| Crystal | Symmetry | Method | Result |
|---|---|---|---|
| Cu3WSe5 | C2, #5 | r²SCAN+rVV10 | cell volume V 821.5 Å³; number of formula units Z 4 |
| KLiPO3F | P63 | HSE06 hybrid DFT | cell volume V 206.9 Å³; number of formula units Z 2; volume per atom 14.78 Å³ |
| SnSiO4 | I-4 | DFT (PBEsol) | unit cell volume (12 atoms) 214.4 Å³; volume per atom 17.87 Å³ |
| NaGa(SO4)2 | C2/m, #12 | r2SCAN meta-GGA | unit cell volume (24 atoms) 286.1 Å³ |
| TlGa15S16 | P3m1, #156 | HSE06+D3 | cell volume 677.8 Å³; number of atoms in the cell 32 |
| ZrCu2As2 | P-3m1 | r²SCAN+rVV10 | unit-cell volume 84.60 Å³; number of atoms in the cell 5; volume per atom 16.92 Å³ |
| LiSnN | R-3m, #166 | r2SCAN meta-GGA | unit cell volume (hexagonal axes, 18 atoms) 268.4 Å³ |
| NbIr2Cu | P4/mmm, #123 | OFR2 | cell volume V (4 atoms) 56.88 Å³ |
| V3GeH2 | Ama2, #40 | r2SCAN meta-GGA | unit-cell volume 233.3 Å³; number of atoms in the cell 24; volume per atom 9.720 Å³ |
| CrMo2Si2C5 | P3m1 | r2SCAN meta-GGA | unit cell volume (10 atoms) 113.7 Å³; volume per atom 11.37 Å³ |
| In2Sc3P4N | Cm, #8 | DFT (PBEsol) | cell volume (20 atoms) 365.8 Å³ |
| Te3Se5 | Pm-3m, #221 | r2SCAN meta-GGA | unit-cell volume 207.6 Å³; number of atoms in the cell 8 |
| BeSiBiSb | Cc, #9 | AM05 | volume of the unit cell (16 atoms) 411.2 Å³ |
| V2WRu9 | R3m, #160 | r2SCAN meta-GGA | unit-cell volume (hexagonal axes, 36 atoms) 492.1 Å³ |
| TiMoN2 | P-6m2 | MACE-MPA-0 (machine-learned potential) | cell volume 39.31 Å³; number of atoms in the cell 4 |
| barium orthotitanate | P21/c, #14 | vdW-DF2 | cell volume 532.3 Å³; number of formula units Z 4; volume per atom 19.01 Å³ |
| NiGe2O5 | P-1 | r²SCAN+U | unit-cell volume 765.6 Å³; number of formula units Z 10 |
| In4O3 | I4/mmm, #139 | DFT (PBEsol) | unit-cell volume (Z = 2) 226.8 Å³ |
| Mo4Ni3Al5B4 | Pmmm, #47 | DFT (PBEsol) | unit-cell volume 182.1 Å³; number of formula units Z 1; volume per atom 11.38 Å³ |
| Sn3C2Ge | I-4m2, #119 | DFT-LDA | unit cell volume (12 atoms) 223.8 Å³; volume per atom 18.65 Å³ |
| ZrTi3Mo2Fe12 | P-62m | r2SCAN meta-GGA | volume of the unit cell 485.6 Å³; number of atoms in the cell 36 |
| Zr5SiSb3 | P63/mcm, #193 | r²SCAN+rVV10 | conventional cell volume 374.0 Å³; number of atoms in the cell 18; volume per atom 20.78 Å³ |
| In4NPSb2 | R3m | DFT (PBEsol) | volume of the unit cell (hexagonal axes) 646.8 Å³; number of formula units Z 3 |
| Sc3PbB | Pm-3m, #221 | r2SCAN meta-GGA | unit cell volume 101.9 Å³; number of formula units Z 1; volume per atom 20.38 Å³ |